{"formula": "YHCl", "sg": "P4/nmm", "xc": "r2SCAN+rVV10", "smallest principal value of ħω_p [eV]": 0.30, "solar absorptance αs (flat surface) [%]": 67, "−ε1/ε2 at 633 nm": 0.00, "R at 633 nm [%]": 39}
{"formula": "PbY2Th2O6", "sg": "I4/mmm", "xc": "r2SCAN meta-GGA", "smallest principal value of ħω_p [eV]": 0.02, "solar absorptance αs (flat surface) [%]": 57}
{"formula": "Ta2CrB6", "sg": "P6/mmm", "case": "wavelength: 633, thickness: 10", "xc": "GGA-PBEsol", "smallest principal value of ħω_p [eV]": 5.46, "ratio of the two largest principal plasma energies (smaller/larger)": 0.85, "R at 633 nm [%]": 63, "−ε1/ε2 at 633 nm": 0.41, "CIELAB L*": 80, "a*": 3}
{"formula": "TaNb2O3", "sg": "P4/mmm", "case": "wavelength: 633, thickness: 10", "xc": "r2SCAN meta-GGA", "smallest principal value of ħω_p [eV]": 5.22, "R at 633 nm [%]": 52, "−ε1/ε2 at 633 nm": 0.00, "CIELAB L*": 79, "a*": -4, "yellowness (b*)": 3}